Calculated properties

1. monoclinic KEu₂Si₄O₁₀F (P2₁/c): r²SCAN energy above the hull (EAH) 0.0 meV per atom, cohesive energy 6.09 eV per atom, ρ 4.06 g/cm^3
2. TaGe (F-43m): r²SCAN theoretical band gap 0.0 eV
3. orthorhombic La₂ThS₅ (Pnma): r²SCAN elastic constant C11 101 GPa, elastic constant C12 52.3 GPa, elastic constant C13 40.4 GPa, elastic constant C22 146 GPa, elastic constant C23 52.5 GPa, elastic constant C33 119 GPa
4. rhombohedral bismuth indate (BiInO₃) (R3c), at 300 K: r²SCAN frequency ω at which the normalized cumulative κL reaches 50% 44 cm-1, frequency ω at which the normalized cumulative κL reaches 90% 156 cm-1
5. orthorhombic SrYPd₁₀ (Pmmm): r²SCAN Im ε_inter at ħω = 0.5 eV 52, Im ε_inter at ħω = 0.75 eV 39, Im ε_inter at ħω = 1 eV 43, Im ε_inter at ħω = 1.25 eV 39, Im ε_inter at ħω = 1.5 eV 26, Im ε_inter at ħω = 2 eV 19
6. ZnScAlO4 (Imma): r²SCAN largest phonon frequency in the Brillouin zone 753 cm-1, highest zone-centre LO frequency 753 cm-1, average phonon frequency 397 cm-1, Debye temperature from the first moment of the phonon density of states 761 K, width of the widest forbidden frequency range between phonon bands 0 cm-1, zero-point vibrational energy 73.7 meV per atom
7. Na2TlPSe4 (I-42m), at 4 GPa: AK13 direction-averaged optical dielectric constant 4.990, n_avg (long-wavelength limit, mean over directions) 2.234, birefringence (ne − no) 0.109
8. monoclinic C₁₉H₁₆ClRh (C2): r2SCAN with spin–orbit coupling valence-band spin splitting 3 meV, energy separation of the spin-split conduction bands 0.00 meV
9. monoclinic LaTeO₄F (C2/m), neutral O vacancy (site 3 of 3), 28-atom cell: PBE0 theoretical maximum bandgap in the neighbourhood of the Fermi energy 4.889 eV, theoretical E_gap (HOMO-LUMO) 4.889 eV
10. cubic Ti₄CoIr (F-43m): r²SCAN heat of formation -0.5 eV per atom
11. I4/mmm TiGa3(101) on P41212 TeO2(100): r2SCAN+rVV10 shortest film–substrate distance 1.77 Å, interfacial dipole 0.74 eV
12. orthorhombic FrKMnF₅ (Pmmm), +5.4% shear strain between [001] and [100]: M05-2X largest local spin magnetic moment μ_spin 3.738 μ_B
13. chalcopyrite lithium indium selenide: AMSET without the carriers' screening of phonons (r2SCAN's bands fitted to HSE06's, with spin-orbit coupling) electron mobility at 600 K (AMSET) 45 cm² V⁻¹ s⁻¹, maximum n-type power factor at 600 K (AMSET) 3.1 μW/(cm K²), n-type Seebeck coefficient S (10¹⁹ cm⁻³, 600 K, AMSET) -217 uV/K, peak dimensionless figure of merit for electron carriers at 600 K with an assumed phonon thermal conductivity κph 0.16, AMSET-calculated n-type mobility at 600 K along the axis with the second-highest mobility 45 cm² V⁻¹ s⁻¹, polar optical phonon scattering rate of electrons in the pure crystal at 600 K 135.5 per ps
14. monoclinic CsVF₅ (C2/c): r2SCAN+U heat of formation -3.1 eV per atom
15. triclinic Cs₃PuS₃ (P-1): r2SCAN+rVV10 shifted to the HSE06 gap theoretical absorption threshold measured from the band-gap energy 0.08 eV, optical absorption edge at 10 μm⁻¹ (direct transitions only) 4.31 eV, direct optical absorption coefficient α at λ = 589 nm 0.00 per μm, ideal PCE at 0.5 μm absorber thickness (direct transitions only) 7.7 %
16. hexagonal Zr₆IrAl₂ (P-62m): r²SCAN 4d orbital population per Zr atom (occupied states) 3.0, zirconium 4d band centre (filled states only, Fermi level at zero) -1.56 eV, 5d orbital population per Ir atom (occupied states) 7.9, iridium 5d band centre (filled states only, Fermi level at zero) -3.42 eV, 3p orbital population per Al atom (occupied states) 2.4, aluminum 3p band centre (filled states only, Fermi level at zero) -1.91 eV